Simulation summary

r²SCAN run on Ca3MgAu2 [Immm] finished: volume = 26.4 Å³/atom
LDA run on orthorhombic NiSi2 [Pnnm, no. 58] (remark: doubtful: it includes the strain energy of another functional's geometry) finished: formation energy from the elements = -0.31 eV/atom [experiment: NiSi2 (CaF2 type, Fm-3m): formation enthalpy = -20.7 kcal/mol]
r²SCAN run on triclinic Zn7Ba2F18 [P-1, no. 2] finished: formation energy from the elements = -2.97 eV/atom
r2SCAN+rVV10 run on orthorhombic PbS (010) [Cmcm, no. 63] finished: surface energy γ = 0.25 J m-2
r2SCAN+rVV10 run on MnAs (10-11)/HfS2 (0001) interface finished: smallest cross-interface atomic separation = 2.38 angstrom, interface dipole barrier = -1.73 eV
DD-RSH-CAM run on orthorhombic CaGeO3 perovskite, Li-for-Ca substitution (remark: further charges may be stable) finished: E(+/−) - E_VBM = 1.69 eV, E_CBM - E(+/−) = 3.49 eV
r²SCAN run on tetragonal RhRuYGe2 [I-4m2, no. 119] finished: modulus of the germanium nuclear quadrupole coupling e²Qq/h = 24.0 MHz, frequency of the uppermost Ge NQR line = 3.81 MHz
r2SCAN shifted to the HSE06 gap run on rhombohedral Sc4MgCaS8 [R3m, no. 160] finished: direct absorption onset at α = 1 μm⁻¹ = 3.38 eV, calculated absorption onset energy minus bandgap = 0.22 eV, direct absorption onset at α = 10 μm⁻¹ = 3.55 eV, linear absorption coefficient (direct transitions, 589 nm) = 0.00 per μm, ideal solar cell efficiency η (thickness L = 0.5 μm, direct absorption) = 2.0 %